First-principles data

Compound; Space group; System; Theory; Remark; Result
SrPdMg; P-6m2; -; PBEsol; -; "elastic stiffness coefficient c13 28.72 GPa; elastic stiffness coefficient c33 41.09 GPa; elastic stiffness coefficient c44 21.71 GPa; free-carrier plasma energy averaged over all directions 4.694 eV; ħω_p,ab 5.075 eV; bare c-axis plasma frequency ωp,c 3.818 eV"
Hf3IrAu2Al3; P-62m; at 12 GPa; SCAN+rVV10; -; D(E) averaged from about 0.2 eV below to about 0.2 eV above EF 0.385 states/eV per atom
(10-11)-oriented C14 NbMn2 surface; -; top layer half a layer of Mn, then 2 Mn; r2SCAN; -; work function φ 4.07 eV
NbOI2 (niobium oxide diiodide); C2; -; r²SCAN+rVV10; -; total magnetic moment per atom 0.00 Bohr magnetons per atom
TaRh2Al; P4/mmm; -; PBEsol; -; average volume per atom 14.3 Å³ per atom
CaAl2Ge2; P-3m1; -; HSE06 + spin-orbit coupling; -; "undoped Seebeck coefficient α at 300 K (scattering rate ∝ DOS) -16 μV/K; undoped Seebeck coefficient α at 600 K (scattering rate ∝ DOS) -23 μV/K; undoped Seebeck coefficient α at 900 K (scattering rate ∝ DOS) -32 μV/K"
MgInMoO4; Imma; -; r²SCAN+U; -; "hydrostatic pressure coefficient of the energy gap 24.1 meV/GPa; calculated change in band gap per unit volumetric strain -3.62 eV; calculated logarithmic volume derivative of the minimum direct bandgap -3.83 eV; volume scaling exponent of the magnetic moment 0.29; bulk modulus B 150 GPa"
AgNO3 (silver nitrate); R3c; p-type conduction; r²SCAN + spin-orbit coupling; -; "600 K Seebeck coefficient when doped to 1e+18 carriers per cubic centimeter 850 μV/K; 600 K Seebeck coefficient when doped to 1e+19 carriers per cubic centimeter 651 μV/K; 600 K Seebeck coefficient when doped to 1e+20 carriers per cubic centimeter 453 μV/K; 600 K Seebeck coefficient when doped to 1e+21 carriers per cubic centimeter 255 μV/K"
BeZn2CdS4; P-42m; -; GW (G0W0@PBE); -; calculated minimum direct energy gap 3.319 eV
MoP (0001)/NaErS2 (10-14) interface; -; -; r²SCAN+rVV10; this method failed a lab check: work of separation; interfacial work of separation 1.70 J/m²
SrNb4O6; P4/mmm; -; r2SCAN; -; "mean Sr on-site force constant 50 N/m; mean Nb on-site force constant 309 N/m; mean O on-site force constant 190 N/m"
MoTe; P63/m; -; r²SCAN+rVV10; -; "elongation of the equilibrium crystal shape 6.81; flatness of the crystal's equilibrium form 1; area-averaged γ of the equilibrium crystal shape (ECS) 0.243 J/m²; formation energy of a 5 nm nanoparticle -0.166 eV atom⁻¹; Wulff crystal sphericity 0.67"
ordered Sr0.5Ca0.5O; R-3m; -; HSE12; -; calculated energy gap 5.40 eV
C15H14Br2N2O3; P-1; -; HSE06; -; "calculated smallest direct gap 3.32 eV; bandgap calculated with spin–orbit coupling (SOC) 3.29 eV"
Li2Ni3SbO8; R-3; -; r²SCAN+U; -; electron effective mass m* 5.70 m₀
C16H8O8Th; C2/c; -; r²SCAN+rVV10; -; "convex hull distance ΔE_hull 185 meV per atom; cohesive energy of the solid 5.91 eV atom⁻¹; mass density 2.15 g/cm^3; formation energy E_f calculated with spin–orbit coupling (SOC) -0.727 eV atom⁻¹"